r2SCAN+SOC run on La4SiAs2Se [P2/m], P substituting for Si, 12.5% P (remark: doubtful: the average over energy may be far from the value at the Fermi level itself, and can even change the other way) finished: average DOS within approximately ±0.4 eV of the Fermi level = 0.225 states/eV per atom
DFT (r2SCAN) run on iron sesquioxide [#167], fluorine dopant on an oxygen site (FO), dopant: F, 4.17% finished: average DOS within approximately ±0.4 eV of the Fermi level = 0.286 states/eV per atom, spin polarisation of the electronic states near the Fermi level = -92.27 %, largest local spin magnetic moment μ_spin = 4.059 Bohr magnetons
optPBE-vdW run on SrInB2O6 [#148], tin dopant on an indium site (SnIn), substitution level 1/4 finished: average DOS within approximately ±0.4 eV of the Fermi level = 0.444 states/eV per atom
hybrid DFT (HSE06) run on magnesium platinum aluminum silicide (Mg2Pt4AlSi3) [#115], neutral platinum on the magnesium site (PtMg), simulation box of 40 atoms finished: average DOS within approximately ±0.4 eV of the Fermi level = 0.311 states/eV per atom
hybrid DFT (HSE06) run on chromium molybdenum silicide (Cr5MoSi2) [#115] finished: average DOS within approximately ±0.4 eV of the Fermi level = 0.451 states/eV per atom, frequency of the highest optical mode at Γ in the computed cell = 440.6 1/cm, E_mix (ref. Mo3Si and Cr3Si, both Pm-3n) = 46.71 meV/atom
r2SCAN+rVV10+SOC run on MoP [P3m1] finished: average DOS within approximately ±0.4 eV of the Fermi level = 0.393 states/eV per atom
DFT (r2SCAN) run on Zr3VSi4C8 [#1] finished: average DOS within approximately ±0.4 eV of the Fermi level = 0.209 states/eV per atom
DFT (PBEsol) run on TiNb5Mo6 intermetallic [#71], neutral molybdenum monovacancy (VMo) (next to 7 Nb and 1 Ti), simulation box of 24 atoms finished: average DOS within approximately ±0.4 eV of the Fermi level = 0.936 states/eV per atom